Crystal  Space group  Theory  VB spin splitting [meV]  Coefficient α of the SOC-induced valence-band spin splitting [eV Å]  Conduction band spin-splitting energy [meV]  Spin-splitting parameter α of the conduction band [eV Å]
ordered Ba0.75Ca0.25Se  P4/mmm  r²SCAN with spin–orbit coupling  0.00  0.00  0.00  0.00
yttrium tribromide  R-3  r²SCAN with spin–orbit coupling  0.00  0.00  0.00  0.00